Computed values

According to HSEsol, BaMg2Sb2 [P-3m1] has a calculated minimum direct band gap of 2.16 eV, a mass density of 4.51 g/cc and an energy relative to competing phases of -111 meV atom⁻¹. Experiment gives BaMg2Sb2 (P-3m1) a density of 4.47 g/cm³ (Al2CaSi2 type, X-ray density).